Computed values

r²SCAN+rVV10 run on cubic Y2Ti2O7 (110)/cubic Lu2Ti2O7 (110) interface finished: work of separation = 2.66 J/m², shortest distance across = 1.94 Å, interface dipole = -0.181 eV